NaSbI4 (space group P2/c), temperature: 600, bands: hse06, carriers: holes, doping: 19 / phonons at Γ and the response to a field (r2SCAN+rVV10) / zero-frequency dielectric constant ε(0) given to AMSET 12.8 / effective polar optical phonon energy ħω_po 18 meV
Cd3Te2S (space group Cmc21), temperature: 900, bands: hse06, carriers: electrons, doping: 19 / phonons at Γ and the response to a field (r2SCAN+rVV10) / zero-frequency dielectric constant ε(0) given to AMSET 10.1 / effective polar optical phonon energy ħω_po 24 meV
Na6LaSb3 (space group R-3m) / phonons at Γ and the response to a field (r2SCAN) / zero-frequency dielectric constant ε(0) given to AMSET 24.7 / effective polar optical phonon energy ħω_po 18 meV
Cd5OS4 (space group I-4m2) / phonons at Γ and the response to a field (r2SCAN) / zero-frequency dielectric constant ε(0) given to AMSET 9.9 / effective polar optical phonon energy ħω_po 39 meV